With DFT (r2SCAN), we obtain for Sc2SbBr2 (P-3m1) a heat of formation of -1.51 eV/atom.
With r2SCAN+rVV10, we obtain for glassy Si-Mg-Y-O (cation ratio Si:Mg:Y = 73:15:12) (remark: a learned potential made the glass) a dielectric constant (electronic part) of 2.48 and a static dielectric constant of 6.19.
With DFT (r2SCAN), we obtain for cubic LaYIn₄ (F4̄3m, #216) an unscreened intraband plasma energy of 3.35 eV, a lowest volume plasmon energy Ep of 11.94 eV, a −ε1/ε2 at 633 nm of 0.07, an opaque-surface solar absorptance α_sol of 39 %, a T_lum (film thickness 10 nm) of 19 % and a mean interband ε″ (800–2500 nm) of 41.
Calculations on orthorhombic Rb₂AgBrCl₃ (Amm2, #38) with r2SCAN+rVV10 shifted to the HSE06 gap yield a calculated absorption onset energy minus bandgap of 0.07 eV, a direct-transition absorption onset at α = 10 × 10⁴ cm⁻¹ of 1.60 eV, a direct-transition absorption coefficient α(589 nm) of 0.00 per μm and a photovoltaic efficiency limit of a 0.5 μm film from direct optical transitions of 15.0 %.
With PET-OMat-S (machine-learned potential), we obtain for monoclinic Ba₃Au₂P₄ (C2/m, #12) a heat of formation of -0.82 eV/atom.
With r2SCAN with spin–orbit coupling, we obtain for Ca3BN3 (P4/mmm) (remark: The undoped crystal's own electrons and holes change the coefficient by 10 μV/K or more up to 10¹⁸ per cm³ at 900 K, and the second set's often at heavier doping and lower temperature too. Those values hang on the gap, and on giving electrons and holes the same relaxation time. r2SCAN usually makes a gap too narrow. HSE06 gives these bands a gap of 1.32 eV) an intrinsic electrical conductivity divided by the relaxation time at 600 K of 0.0014 ×10¹⁸ per Ω m s and an intrinsic electrical conductivity divided by the relaxation time at 900 K of 0.039 ×10¹⁸ per Ω m s.
Calculations on hexagonal Y₃O (P6₃22, #182) with DFT-PBEsol yield a unit cell dimension a of 6.099 Å, a lattice parameter c of 5.553 Å, a crystal density of 5.250 g/cm^3 and a mean nearest-neighbour (NN) spacing of 2.419 Å.
With optB86b-vdW, we obtain for orthorhombic AuCu₄In₂Sn (Pmm2, #25) (remark: doubtful: it includes the strain energy of another functional's geometry) an excess enthalpy over a mechanical mixture of Pmm2 AuCu₄Sn₃ and Pmm2 AuCu₄In₃ of -6.669 meV/atom.